DFT results

r²SCAN predicts that a (10-10) film of Ti2Rh3Cu (about 7 Å thick ({211} on the underlying cubic axes)) has a work function Φ of 4.07 eV.

r2SCAN + SOC predicts that Fe2PtAu (space group Pmmm, No. 47) has a spin magnetization of 1.35 T.

r²SCAN predicts that BiMg2O2(PO4) (space group Pnma) has a high-frequency relative permittivity of 3.31, an ionic part of the relative permittivity of 8.21, a RI of 1.82, a birefringence of 0.132, an optical reflectivity at photon energies below E_g of 0.085 and a clamped-ion polarisability of 12.8 Å³ per formula unit.

HSE06 + SOC gives mobile holes (h⁺) in silver tetrachloroaurate (AgAuCl4) (space group C2/c, No. 15) a S at carrier concentration 1e+18 cm⁻³ and T = 900 K of 785 uV/K, a S at carrier concentration 1e+19 cm⁻³ and T = 900 K of 587 uV/K, a S at carrier concentration 1e+20 cm⁻³ and T = 900 K of 390 uV/K and a S at carrier concentration 1e+21 cm⁻³ and T = 900 K of 200 uV/K.

r2SCAN+U gives CuCr2O6 (space group P-1, No. 2) a ΔE_hull of 88 meV atom⁻¹ and a crystal density of 3.97 g/cm^3.

HSE06 gives InSn3As (space group Cc) a computed bandgap energy of 0.00 eV.

HSE06 predicts that Si on Al's site next to interstitial N in wurtzite AlN (space group P63mc) has a metastable ε(-/0) − E_v of 5.41 eV and a metastable E_c − ε(-/0) of 0.19 eV.

HSE06 gives the Zr_Sc defect in orthorhombic perovskite lanthanum scandium oxide (remark: further charges may be stable) an ε(0/+) − E_v of 5.37 eV and an E_c − ε(0/+) of 0.47 eV.

r2SCAN+U gives CrSnSbO6 (space group P42nm, No. 102) a bulk modulus B_0 of 217 GPa.

r2SCAN+U gives a random substitutional alloy of LuCr0.5Ni0.5O3 (space group Pnma, No. 62) an E_mix of 2.1 meV atom⁻¹, a solid-solution interaction parameter W of 0.042 eV per shared site, a net spin magnetic moment per atom of 0.40 μB/atom, a crystal density of 8.80 g/cm^3 and a relative volume of mixing ΔV_mix/V_Vegard of 0.4 %.

r2SCAN+rVV10 gives Mg2InAsTe2 (space group Cmc21) a G of 16 GPa and a Young's modulus (Y) of 43 GPa.

r2SCAN+rVV10 predicts that ZnFeAuSe3 (space group P222, No. 16) has a largest site-resolved magnetic moment of 3.64 μ_B, a magnetisation μ_0M of 0.00 T, a spin polarization ratio at the Fermi energy (absolute value) of 0.00 % and an energy of the lowest non-ferromagnetic order relative to the ferromagnetic state of -216 meV per magnetic atom.